First-principles data

orthorhombic V12RuGe3 (Pmmm, #47) / r²SCAN / ε′(633 nm): -5.6 / imaginary part of the dielectric constant at a wavelength of 633 nm: 29
tetragonal Mg3In13 (P4/mmm, #123) / r²SCAN / ε′(633 nm): -43 / imaginary part of the dielectric constant at a wavelength of 633 nm: 13
orthorhombic Y2RuB10 (Pbam, #55) / r²SCAN / ε′(633 nm): 8.9 / imaginary part of the dielectric constant at a wavelength of 633 nm: 11
cubic MgRh2Sn (Fm-3m, #225) / r²SCAN / ε′(633 nm): 2.5 / imaginary part of the dielectric constant at a wavelength of 633 nm: 16
β-ThNi2P2 / r²SCAN / ε′(633 nm): 6.3 / imaginary part of the dielectric constant at a wavelength of 633 nm: 21
tetragonal PdAuSb (I4mm, #107) / r²SCAN / ε′(633 nm): -2.7 / imaginary part of the dielectric constant at a wavelength of 633 nm: 20
monoclinic Co3PtTe8 (C2/m, #12) / r2SCAN+rVV10 / ε′(633 nm): 1.8 / imaginary part of the dielectric constant at a wavelength of 633 nm: 21
hexagonal CaMgRh (P-62m, #189) / r²SCAN / ε′(633 nm): -6.3 / imaginary part of the dielectric constant at a wavelength of 633 nm: 14
tetragonal Ca2Zn4Ga3Ge (P-4m2, #115) / r²SCAN / ε′(633 nm): -1.2 / imaginary part of the dielectric constant at a wavelength of 633 nm: 18
BaSrSn4 (P2/m) / r²SCAN / ε′(633 nm): 15 / imaginary part of the dielectric constant at a wavelength of 633 nm: 20
orthorhombic Pd8PtBi2 (Immm, #71) / r²SCAN / ε′(633 nm): -11 / imaginary part of the dielectric constant at a wavelength of 633 nm: 21
orthorhombic La3Pt5Si (Imma, #74) / r²SCAN / ε′(633 nm): 2.0 / imaginary part of the dielectric constant at a wavelength of 633 nm: 19
CaAgAuSn (F-43m) / r²SCAN / ε′(633 nm): -24 / imaginary part of the dielectric constant at a wavelength of 633 nm: 18
orthorhombic Ce4O4S3 (Pbam, #55) / r²SCAN / ε′(633 nm): 10 / imaginary part of the dielectric constant at a wavelength of 633 nm: 1.8
Ca2Ni4SnGe3 (P-4m2) / r²SCAN / ε′(633 nm): -7.5 / imaginary part of the dielectric constant at a wavelength of 633 nm: 11
tetragonal GaZrS (P4/nmm, #129) / r²SCAN / ε′(633 nm): 5.3 / imaginary part of the dielectric constant at a wavelength of 633 nm: 14
monoclinic TaNb4Se2S2 (C2/m, #12) / r²SCAN / ε′(633 nm): 2.3 / imaginary part of the dielectric constant at a wavelength of 633 nm: 20
monoclinic Ca4Au5Si2 (P2/m, #10) / r²SCAN / ε′(633 nm): -10 / imaginary part of the dielectric constant at a wavelength of 633 nm: 11
Mg2ZrRh2 (Cmmm) / r²SCAN / ε′(633 nm): -4.7 / imaginary part of the dielectric constant at a wavelength of 633 nm: 15
orthorhombic NiPdGa (Pnma, #62) / r²SCAN / ε′(633 nm): -5.5 / imaginary part of the dielectric constant at a wavelength of 633 nm: 18
monoclinic Rh8Pt2Sn (C2/m, #12) / r²SCAN / ε′(633 nm): -28 / imaginary part of the dielectric constant at a wavelength of 633 nm: 29
rhombohedral Zr2N (R-3m, #166) / r²SCAN / ε′(633 nm): -0.07 / imaginary part of the dielectric constant at a wavelength of 633 nm: 18
monoclinic Ba2Zn3Ga (Cm, #8) / r²SCAN / ε′(633 nm): -2.1 / imaginary part of the dielectric constant at a wavelength of 633 nm: 17
monoclinic Y5TiN6 (C2/m, #12) / r²SCAN / ε′(633 nm): 6.5 / imaginary part of the dielectric constant at a wavelength of 633 nm: 1.6